Simulation summary

## baddeleyite (ZrO2), substitutional P on the Zr site
HSE06 hybrid DFT results
E(−1/+1) - E_VBM: 3.28 eV
E_CBM - E(−1/+1): 1.98 eV

## monoclinic C4H8Cl2GeO2 (C2/c, No. 15), p-type transport
HSE06 + SOC results
Seebeck coefficient at 300 K and a carrier concentration of 1e+18 cm⁻³: 683 μV/K
Seebeck coefficient at 300 K and a carrier concentration of 1e+19 cm⁻³: 485 μV/K
Seebeck coefficient at 300 K and a carrier concentration of 1e+20 cm⁻³: 290 μV/K
Seebeck coefficient at 300 K and a carrier concentration of 1e+21 cm⁻³: 117 μV/K

## rhombohedral La6IrO12 (R-3, No. 148)
r2SCAN meta-GGA results
volume per atom: 16 Å³ per atom

## cubic La31Bi (Pm-3m, No. 221)
r2SCAN meta-GGA results
shear modulus G: 12 GPa
Young's modulus: 31 GPa

## monoclinic Sr3Hg2P4 (C2/m, No. 12)
HSE06 hybrid DFT results
computed band gap with SOC: 0.00 eV

## L12 Ni3Fe (Pm-3m), -1% uniaxial strain along [110]
OFR2 results
magnetic moment per atom: 1.2 μB/atom
measured: unstrained Ni3Fe (Cu3Au type, Pm-3m): saturation moment per atom 1.2 μB (ordered, approximate)

## orthorhombic NaSm2CuS4 (Cmcm, No. 63)
r2SCAN meta-GGA results
conduction-band effective mass: 0.66 m_e

## orthorhombic Y3RhC4 (Immm, No. 71)
r2SCAN meta-GGA results
remark: metallic, and in good metals electrons carry most of the heat
K/G: 1.83
longitudinal sound velocity: 6.58 km s⁻¹
v_t: 3.70 km s⁻¹
Debye-averaged speed of sound: 4.12 km s⁻¹
Debye temperature T_D: 509 K
lower limit of lattice thermal conductivity: 1.3 W m-1 K-1

## tetragonal Cr2NiPtN (P4/mmm, No. 123)
HISS results
computed energy band gap: 0.0 eV

## Tl2CdZnF6 (P4/mmm)
HSE06 hybrid DFT results
computed energy band gap: 5.1 eV

## melt-quenched amorphous Si64B36 (at.%, 2.424 g/cm3)
r2SCAN+rVV10 results
remark: a learned potential made the glass; this method failed its lab check; its conductivities tend to be low
AF thermal conductivity at 600 K: 0.815 W m-1 K-1

## tetragonal MgZnSn2As4 (I-4, No. 82)
r2SCAN+rVV10 and r2SCAN results
remark: signs depend on the cell's orientation
piezoelectric tensor component e14: 0.03 C/m2
piezoelectric tensor component e15: 0.02 C/m2
piezoelectric tensor component e31: 0.00 C/m2
piezoelectric tensor component e36: -0.02 C/m2

## hexagonal SrRh3B2 (P6/mmm, No. 191)
r2SCAN meta-GGA results
wavelength of the dip in reflectivity: 390 nm
dip reflectivity R_dip: 38 %

## monoclinic Rb2RuCl4F2 (C2/m, No. 12)
r2SCAN+rVV10 shifted to the HSE06 gap results
refractive index at 589 nm in a direction 10° from the a axis: 1.70
n (E ∥ b, λ = 589 nm): 1.87
principal refractive index at 589 nm (axis nearly normal to the ab plane): 1.88

## Cd3BeO4 (Pmn21)
r2SCAN meta-GGA results
highest polar LO phonon frequency: 763 cm-1

## orthorhombic Sc7InS5 (Cmcm, No. 63)
r2SCAN meta-GGA results
3p orbital population per S atom (occupied states): 4.7
occupied S 3p band centre relative to E_F: -5.59 eV